First-principles data

Q: What does DFT-r2SCAN give for YbPtSb [F-43m]?
A: The states at the Fermi level is 1.65 per eV per atom.

Q: What does DFT-r2SCAN give for SrRh3 [R-3m]?
A: The colour CIELAB (L*) is 86, the colour CIELAB (a*) is -2, the colour CIELAB (b*) is 5 and the colour CIELAB (C*) is 5.

Task: estimate the r²SCAN+rVV10 result for Ag2ScSbO5 [Pnna].
Answer: calculated least direct gap 1.20 eV

Task: estimate the r²SCAN+rVV10 result for Sr2ZnAs2 [Cmc21].
Answer: rms displacement at 298 K (As, a) 0.084 Å, rms displacement at 298 K (As, b) 0.096 Å and rms displacement at 298 K (As, c) 0.103 Å

Task: estimate the DFT-r2SCAN result for Mg2Pd8Al [C2/m].
Answer: reflectance (450 nm) 55 %, reflectance (550 nm) 59 %, reflectance (633 nm) 62 % and reflectance (650 nm) 62 %

Task: estimate the DFT-HSE06 result for GaGeSbSe [P3m1].
Answer: calculated layer band gap 1.29 eV

Task: estimate the r²SCAN+rVV10 result for BaIn2Te4 [Cccm] (at 600 K).
Answer: lattice thermal conductivity (a) 0.99 W/(m K), lattice thermal conductivity (b) 0.62 W/(m K) and lattice thermal conductivity (c) 0.59 W/(m K)

Task: estimate the DFT-r2SCAN result for BaTa4C6 [P4/mmm].
Answer: elastic constant C33 274.3 GPa, elastic constant C44 47.82 GPa, Poisson's ratio (Hill average) 0.363, longitudinal speed of sound in a polycrystal 5.146 km/s, transverse speed of sound in a polycrystal 2.385 km/s and elastic Debye temperature 323.3 K

Task: estimate the DFT-r2SCAN result for Ba2LaTaO6 [R-3].
Answer: hole mass (in the ab plane) 2.7 m_e and hole mass (along c) 3.9 m_e

Q: What does DFT-r2SCAN give for Y2Zn5In [Cmcm]?
A: The states at the Fermi level is 0.49 per eV per atom.

Task: estimate the DFT-r2SCAN result for Cu3N [Pm-3m].
Answer: formation energy 0.24 eV/atom
In experiments on it, the formation enthalpy is 17.8 kcal/mol, or 0.193 eV/atom (298 K).

Q: What does r²SCAN+D3(BJ) give for Al2Te5 [Cmc21] (+1% biaxial strain in the (001) plane)?
A: The lowest optical phonon at the zone centre (negative if imaginary) is 17.42 cm⁻¹.

Task: estimate the HSE06 with spin–orbit coupling result for MgSnTe2 [R-3m].
Answer: undoped conductivity over relaxation time (a, 300 K) 1.7 ×10¹⁸ per Ω m s, undoped conductivity over relaxation time (a, 600 K) 4.0 ×10¹⁸ per Ω m s, undoped conductivity over relaxation time (a, 900 K) 7.1 ×10¹⁸ per Ω m s, undoped conductivity over relaxation time (c, 300 K) 2.2 ×10¹⁸ per Ω m s, undoped conductivity over relaxation time (c, 600 K) 4.9 ×10¹⁸ per Ω m s and undoped conductivity over relaxation time (c, 900 K) 8.7 ×10¹⁸ per Ω m s

Task: estimate the r²SCAN+rVV10 result for RbNbSe3 [Cmc21].
Answer: states at the Fermi level per eV per atom of its element (Nb 4d) 0.10 and states at the Fermi level per eV per atom of its element (Se 4p) 0.088

Task: estimate the DFT-r2SCAN result for BaTaVO6 [P3].
Answer: elastic constant (C11) 201 GPa, elastic constant (C12) 98.4 GPa, elastic constant (C13) 50.0 GPa, elastic constant (C33) 99.0 GPa, elastic constant (C44) 32.7 GPa and elastic constant (C14) -4.7 GPa

Q: What does DFT-PBEsol give for Nb2Zr2C3 [R3m]?
A: The lowest optical phonon at the zone centre (negative if imaginary) is 77.40 cm⁻¹.

Q: What does DFT-r2SCAN give for SrGa2SnO6 [R-3]?
A: The electrons per atom (filled shells, Sn 5p) is 0.9, the band centre from the valence band top (filled shells, Sn 5p) is -3.05 eV, the electrons per atom (filled shells, O 2p) is 5.0 and the band centre from the valence band top (filled shells, O 2p) is -1.67 eV.

Q: What does r²SCAN with HSE06 band edges give for Ti on Ta's site in Ba3CdTa2O9 [P-3m1] (in the growth that favours it most)?
A: The formation energy with Fermi level in mid gap is -0.46 eV.

Task: estimate the DFT-HSE06 result for Ti2Ru3RhAl2 [P4/mmm].
Answer: formation energy -1.11 eV/atom

Task: estimate the r²SCAN+rVV10 result for C16H12Cl3NO3 [P-1].
Answer: electrons per atom (filled shells, C 2p) 2.7, band centre from the valence band top (filled shells, C 2p) -4.99 eV, electrons per atom (filled shells, H 1s) 0.7, band centre from the valence band top (filled shells, H 1s) -5.68 eV, electrons per atom (filled shells, O 2p) 4.5 and band centre from the valence band top (filled shells, O 2p) -4.05 eV

Q: What does DFT-r2SCAN give for ordered CdTe0.25Se0.75 [Pmm2]?
A: The band edge's slope at 300 K (valence edge at a fixed lattice) is 0.23 meV/K, the band edge's zero point shift (valence edge at a fixed lattice) is 32 meV and the band edge's shift at 300 K (valence edge at a fixed lattice) is 87 meV.

Task: estimate the DFT-r2SCAN result for Ta2W3Mo4 [P-3m1].
Answer: nearest neighbours (Mo–Mo) 2.70 Å, nearest neighbours (W–Mo) 2.73 Å and nearest neighbours (Ta–Mo) 2.75 Å

Q: What does DFT-HSE06 give for Cu2Ti3Nb2O12 [P-1] (spin polarisation off)?
A: The formation energy is -2.57 eV/atom.

Q: What does DFT-r2SCAN give for Li4OF2 [R-3m]?
A: The bulk modulus is 69 GPa.